First-principles data

Mg<sub>2</sub>Ta<sub>3</sub>Mo<sub>2</sub>Si<sub>2</sub>N<sub>10</sub> (R3m, rhombohedral); r2SCAN; cell volume (hexagonal axes, Z = 3): 592.2 Å³; volume per atom: 10.39 Å³
Sr<sub>2</sub>P<sub>2</sub>O<sub>7</sub> (C2/m, monoclinic); PBEsol; unit cell volume (22 atoms): 321.8 Å³
HfTi<sub>2</sub>SSe<sub>5</sub> (P3m1, trigonal); r2SCAN+D3(BJ); conventional cell volume: 202.7 Å³; number of formula units Z: 1; volume per atom: 22.53 Å³
Sn<sub>2</sub>SiC (Cm, monoclinic); PBE; conventional cell volume: 329.7 Å³; number of formula units Z: 4
MgHg2ZnSe4 (I-42m); LDA; volume of the unit cell: 411.5 Å³; number of atoms in the cell: 16
Ba<sub>5</sub>Sn<sub>4</sub>O<sub>13</sub> (P4/mmm, tetragonal); r2SCAN; volume of the conventional unit cell: 653.0 Å³; number of atoms in the cell: 44
In3AlAs2Sb2 (P-4m2); HSE06; volume of the conventional unit cell: 239.5 Å³; number of atoms in the cell: 8
Sr2LaTaO6 (R-3); SevenNet-0 (machine-learned potential); cell volume V (hexagonal axes, 30 atoms): 467.6 Å³
RbZnSbCl6 (P312); AM05; cell volume: 286.7 Å³; number of atoms in the cell: 9
WMo<sub>3</sub>Te<sub>8</sub> (P-6m2, hexagonal); rVV10; volume of the unit cell (12 atoms): 319.2 Å³; volume per atom: 26.60 Å³
GaAlN<sub>2</sub> (Ima2, orthorhombic); PET-OMAD-S (machine-learned potential); conventional cell volume: 349.9 Å³; number of atoms in the cell: 32; volume per atom: 10.93 Å³
Fe (Fm-3m); EAM (force field); volume of the conventional unit cell: 48.96 Å³; number of atoms in the cell: 4
NaSnAs (P63mc); PBE; conventional cell volume (Z = 2): 169.3 Å³
LaRh2Pt5Al4 (I4/mmm); r2SCAN; unit cell volume: 372.2 Å³; number of atoms in the cell: 24
Co<sub>3</sub>ZnSn<sub>2</sub> (P-6m2, hexagonal); r2SCAN; conventional cell volume (Z = 1): 97.74 Å³
Cs<sub>2</sub>HfVBr<sub>6</sub> (P-3m1, trigonal); PET-OMat-S (machine-learned potential); volume of the conventional unit cell (10 atoms): 335.3 Å³
Fe<sub>12</sub>AlGa<sub>3</sub> (Imm2, orthorhombic); PET-OMat-S (machine-learned potential); unit cell volume: 389.2 Å³; number of formula units Z: 2; volume per atom: 12.16 Å³
MoCo<sub>2</sub> (Fd-3m, cubic); SevenNet-0 (machine-learned potential); cell volume V: 293.8 Å³; number of formula units Z: 8
TaZrN (P4/nmm, tetragonal); PET-OMat-S (machine-learned potential); volume of the conventional unit cell: 89.63 Å³; number of atoms in the cell: 6
NaC<sub>12</sub> (P6/mmm, hexagonal); LDA; volume of the unit cell (Z = 1): 119.1 Å³
A15 Mo3Si (Pm-3n); PBE; unit-cell volume: 118.3 Å³; number of atoms in the cell: 8
CuSbS<sub>2</sub> (Pnma, orthorhombic); r2SCAN+rVV10; unit-cell volume (16 atoms): 355.8 Å³
Sc<sub>3</sub>ZrN<sub>3</sub> (I-43m, cubic); revTPSS; unit cell volume (Z = 8): 745.4 Å³; volume per atom: 13.31 Å³
wurtzite BeO (P6<sub>3</sub>mc, hexagonal); PET-OMAD-S (machine-learned potential); volume of the unit cell: 27.51 Å³; number of atoms in the cell: 4